[r2SCAN with HSE06 band edges] cesium zinc hydride (Cs₃ZnH₅) [I4/mcm], Sr-on-Cs substitution, Wyckoff site 8h, x = 0.18, y = 0.68, z = 0: ε(+/0) − Ev = 3.61 eV, Ec − ε(+/0) = 0.10 eV
[r2SCAN+rVV10 with HSE06 band edges] ordered BaSe₀.₂₅S₀.₇₅ [Cmmm], N-on-S substitution, Wyckoff position 2d (0, 0, 0.5): ε(0/-) − Ev = 1.90 eV, Ec − ε(0/-) = 1.09 eV
[r2SCAN with HSE06 band edges] brannerite-type CdV2O6 [C2/m], Si on V's site: ε(2+/+) − Ev = 0.67 eV, Ec − ε(2+/+) = 3.01 eV, ε(+/-) − Ev = 1.38 eV, Ec − ε(+/-) = 2.31 eV
[hybrid DFT (HSE06)] strontium gallium oxide (SrGa₂O₄) [P2₁/c], Ga self-interstitial: ε(3+/+) − Ev = 3.01 eV, Ec − ε(3+/+) = 1.92 eV
[r2SCAN with HSE06 band edges] Cu2SiS3 [Cmc21], Cu vacancy: ε(0/-) − Ev = 0.12 eV, Ec − ε(0/-) = 2.27 eV
[DD-RSH-CAM] double perovskite Sr₂SmSbO₆, Sm-on-Sr antisite defect (remark: 4f levels left out): ε(+/-) − Ev = 5.73 eV, Ec − ε(+/-) = 1.44 eV
[hybrid DFT (HSE06)] silver cadmium indium selenide (AgCd₂InSe₄) [I4̄2m], Mg-on-In substitution: ε(0/-) − Ev = 0.07 eV, Ec − ε(0/-) = 1.13 eV
[hybrid DFT (HSE06)] magnesium titanium oxide (Mg₂Ti₃O₈) [P6₃mc], N-on-O substitution, Wyckoff position 2b at (1/3, 2/3, 0.79) (remark: further charges may be stable): ε(3+/-) − Ev = 1.79 eV, Ec − ε(3+/-) = 2.60 eV
[hybrid DFT (HSE06)] orthorhombic Ca₃AsN, C-on-As substitution: ε(+/0) − Ev = 0.16 eV, Ec − ε(+/0) = 1.54 eV, ε(0/-) − Ev = 0.62 eV, Ec − ε(0/-) = 1.08 eV
[hybrid DFT (HSE06)] LiAg₂PS₄ [I4̄2m], S monovacancy: ε(2+/+) − Ev = 0.25 eV, Ec − ε(2+/+) = 2.51 eV, ε(+/0) − Ev = 0.45 eV, Ec − ε(+/0) = 2.31 eV
[r2SCAN with HSE06 band edges] strontium aluminum niobium oxide (Sr₄AlNbO₈) [P2₁/c], Al monovacancy (remark: further charges may be stable): ε(+/0) − Ev = 1.53 eV, Ec − ε(+/0) = 3.07 eV, ε(0/-) − Ev = 1.84 eV, Ec − ε(0/-) = 2.76 eV, ε(-/3-) − Ev = 2.01 eV, Ec − ε(-/3-) = 2.59 eV
[DD-RSH-CAM] silver zinc indium sulfide (AgZn₃InS₅) [P1], Al-on-Zn substitution, site 1a: 0.5 0.94 0.79 (remark: further charges may be stable): ε(+/0) − Ev = 2.99 eV, Ec − ε(+/0) = 0.03 eV